{"compound": "Ba3Zr2O7", "space_group": "I4/mmm", "system": "holes", "method": "HSE06+SOC", "thermoelectric power at 300 K and a carrier density of 1e+18 cm⁻³ [μV K⁻¹]": 736, "thermoelectric power at 300 K and a carrier density of 1e+19 cm⁻³ [μV K⁻¹]": 538, "thermoelectric power at 300 K and a carrier density of 1e+20 cm⁻³ [μV K⁻¹]": 346, "thermoelectric power at 300 K and a carrier density of 1e+21 cm⁻³ [μV K⁻¹]": 180}
{"compound": "TmMoO4Cl", "space_group": "C2/m", "system": "holes", "method": "r2SCAN+SOC", "thermoelectric power at 300 K and a carrier density of 1e+18 cm⁻³ [μV K⁻¹]": 719, "thermoelectric power at 300 K and a carrier density of 1e+19 cm⁻³ [μV K⁻¹]": 520, "thermoelectric power at 300 K and a carrier density of 1e+20 cm⁻³ [μV K⁻¹]": 321, "thermoelectric power at 300 K and a carrier density of 1e+21 cm⁻³ [μV K⁻¹]": 111}
{"compound": "alpha-Bi₂Mo₃O₁₂", "system": "conduction electrons", "method": "HSE06", "thermoelectric power at 300 K and a carrier density of 1e+18 cm⁻³ [μV K⁻¹]": -639, "thermoelectric power at 300 K and a carrier density of 1e+19 cm⁻³ [μV K⁻¹]": -440, "thermoelectric power at 300 K and a carrier density of 1e+20 cm⁻³ [μV K⁻¹]": -246, "thermoelectric power at 300 K and a carrier density of 1e+21 cm⁻³ [μV K⁻¹]": -82}
{"compound": "AgCuZnSiTe₄", "space_group": "#82", "system": "conduction electrons", "method": "r2SCAN+SOC", "remark": "The undoped crystal's own electrons and holes change the coefficient by 10 μV/K or more up to 10¹⁸ per cm³ at 600 K and up to 10¹⁹ at 900 K, and the second set's often at heavier doping and lower temperature too. Those values hang on the gap, and on giving electrons and holes the same relaxation time. r2SCAN usually makes a gap too narrow. HSE06 gives these bands a gap of 0.79 eV", "thermoelectric power at 300 K and a carrier density of 1e+18 cm⁻³ [μV K⁻¹]": -349, "thermoelectric power at 300 K and a carrier density of 1e+19 cm⁻³ [μV K⁻¹]": -184, "thermoelectric power at 300 K and a carrier density of 1e+20 cm⁻³ [μV K⁻¹]": -65, "thermoelectric power at 300 K and a carrier density of 1e+21 cm⁻³ [μV K⁻¹]": -29}
{"compound": "MoAl₃", "space_group": "#12", "system": "hole-type charge carriers", "method": "HSE06+SOC", "thermoelectric power at 300 K and a carrier density of 1e+18 cm⁻³ [μV K⁻¹]": -40, "thermoelectric power at 300 K and a carrier density of 1e+19 cm⁻³ [μV K⁻¹]": 239, "thermoelectric power at 300 K and a carrier density of 1e+20 cm⁻³ [μV K⁻¹]": 139, "thermoelectric power at 300 K and a carrier density of 1e+21 cm⁻³ [μV K⁻¹]": 43}
{"compound": "Ba₂ZnB₆O₁₂", "space_group": "#2", "system": "conduction electrons", "method": "r2SCAN+SOC", "thermoelectric power at 300 K and a carrier density of 1e+18 cm⁻³ [μV K⁻¹]": -438, "thermoelectric power at 300 K and a carrier density of 1e+19 cm⁻³ [μV K⁻¹]": -245, "thermoelectric power at 300 K and a carrier density of 1e+20 cm⁻³ [μV K⁻¹]": -87, "thermoelectric power at 300 K and a carrier density of 1e+21 cm⁻³ [μV K⁻¹]": -15}
{"compound": "CaY₂F₈", "space_group": "#42", "system": "conduction electrons", "method": "HSE06+SOC", "thermoelectric power at 300 K and a carrier density of 1e+18 cm⁻³ [μV K⁻¹]": -430, "thermoelectric power at 300 K and a carrier density of 1e+19 cm⁻³ [μV K⁻¹]": -238, "thermoelectric power at 300 K and a carrier density of 1e+20 cm⁻³ [μV K⁻¹]": -82}
{"compound": "Sr₂LuNbO₆", "space_group": "#14", "system": "conduction electrons", "method": "HSE06+SOC", "thermoelectric power at 300 K and a carrier density of 1e+18 cm⁻³ [μV K⁻¹]": -513, "thermoelectric power at 300 K and a carrier density of 1e+19 cm⁻³ [μV K⁻¹]": -322, "thermoelectric power at 300 K and a carrier density of 1e+20 cm⁻³ [μV K⁻¹]": -184, "thermoelectric power at 300 K and a carrier density of 1e+21 cm⁻³ [μV K⁻¹]": -98}
{"compound": "Aurivillius-phase SrBi₂Ta₂O₉", "space_group": "#36", "system": "conduction electrons", "method": "r2SCAN+SOC", "thermoelectric power at 300 K and a carrier density of 1e+18 cm⁻³ [μV K⁻¹]": -486, "thermoelectric power at 300 K and a carrier density of 1e+19 cm⁻³ [μV K⁻¹]": -290, "thermoelectric power at 300 K and a carrier density of 1e+20 cm⁻³ [μV K⁻¹]": -118, "thermoelectric power at 300 K and a carrier density of 1e+21 cm⁻³ [μV K⁻¹]": -29}
{"compound": "C₂H₃CuN₄", "space_group": "#14", "system": "conduction electrons", "method": "r2SCAN+SOC", "thermoelectric power at 300 K and a carrier density of 1e+18 cm⁻³ [μV K⁻¹]": -615, "thermoelectric power at 300 K and a carrier density of 1e+19 cm⁻³ [μV K⁻¹]": -417, "thermoelectric power at 300 K and a carrier density of 1e+20 cm⁻³ [μV K⁻¹]": -224, "thermoelectric power at 300 K and a carrier density of 1e+21 cm⁻³ [μV K⁻¹]": -56}
{"compound": "chalcopyrite CuGaS₂", "system": "hole-type charge carriers", "method": "r2SCAN+SOC", "thermoelectric power at 300 K and a carrier density of 1e+18 cm⁻³ [μV K⁻¹]": 519, "thermoelectric power at 300 K and a carrier density of 1e+19 cm⁻³ [μV K⁻¹]": 328, "thermoelectric power at 300 K and a carrier density of 1e+20 cm⁻³ [μV K⁻¹]": 176, "thermoelectric power at 300 K and a carrier density of 1e+21 cm⁻³ [μV K⁻¹]": 81}
{"compound": "Pb₄Zr₃TiO₁₂", "space_group": "#107", "system": "conduction electrons", "method": "r2SCAN+SOC", "thermoelectric power at 300 K and a carrier density of 1e+18 cm⁻³ [μV K⁻¹]": -368, "thermoelectric power at 300 K and a carrier density of 1e+19 cm⁻³ [μV K⁻¹]": -179, "thermoelectric power at 300 K and a carrier density of 1e+20 cm⁻³ [μV K⁻¹]": -52}
{"compound": "AuCdSb", "space_group": "#216", "system": "hole-type charge carriers", "method": "r2SCAN+SOC", "remark": "The undoped crystal's own electrons and holes change the coefficient by 10 μV/K or more up to 10²¹ per cm³ at 300 K, up to 10²¹ at 600 K and up to 10²¹ at 900 K, and the second set's often at heavier doping and lower temperature too. Those values hang on the overlap, and on giving electrons and holes the same relaxation time. r2SCAN can close a real gap. HSE06 gives these bands no gap", "thermoelectric power at 300 K and a carrier density of 1e+18 cm⁻³ [μV K⁻¹]": 2, "thermoelectric power at 300 K and a carrier density of 1e+19 cm⁻³ [μV K⁻¹]": 2, "thermoelectric power at 300 K and a carrier density of 1e+20 cm⁻³ [μV K⁻¹]": 2, "thermoelectric power at 300 K and a carrier density of 1e+21 cm⁻³ [μV K⁻¹]": 3}
{"compound": "H-type La2Si2O7", "space_group": "P-1", "system": "electrons", "method": "r2SCAN+SOC", "remark": "The electrons are so heavy that they may hop rather than move in bands, which the calculation assumes", "thermoelectric power at 300 K and a carrier density of 1e+18 cm⁻³ [μV K⁻¹]": -854, "thermoelectric power at 300 K and a carrier density of 1e+19 cm⁻³ [μV K⁻¹]": -655, "thermoelectric power at 300 K and a carrier density of 1e+20 cm⁻³ [μV K⁻¹]": -457, "thermoelectric power at 300 K and a carrier density of 1e+21 cm⁻³ [μV K⁻¹]": -257}
{"compound": "ZnRh₂Se₄", "space_group": "#227", "system": "conduction electrons", "method": "r2SCAN+SOC", "remark": "The undoped crystal's own electrons and holes change the coefficient by 10 μV/K or more up to 10¹⁸ per cm³ at 600 K and up to 10¹⁹ at 900 K, and the second set's often at heavier doping and lower temperature too. Those values hang on the gap, and on giving electrons and holes the same relaxation time. r2SCAN usually makes a gap too narrow. HSE06 gives these bands a gap of 1.17 eV", "thermoelectric power at 300 K and a carrier density of 1e+18 cm⁻³ [μV K⁻¹]": -493, "thermoelectric power at 300 K and a carrier density of 1e+19 cm⁻³ [μV K⁻¹]": -297, "thermoelectric power at 300 K and a carrier density of 1e+20 cm⁻³ [μV K⁻¹]": -125, "thermoelectric power at 300 K and a carrier density of 1e+21 cm⁻³ [μV K⁻¹]": -52}
{"compound": "Sr₂ZnF₆", "space_group": "#64", "system": "conduction electrons", "method": "HSE06+SOC", "thermoelectric power at 300 K and a carrier density of 1e+18 cm⁻³ [μV K⁻¹]": -430, "thermoelectric power at 300 K and a carrier density of 1e+19 cm⁻³ [μV K⁻¹]": -237, "thermoelectric power at 300 K and a carrier density of 1e+20 cm⁻³ [μV K⁻¹]": -82, "thermoelectric power at 300 K and a carrier density of 1e+21 cm⁻³ [μV K⁻¹]": -19}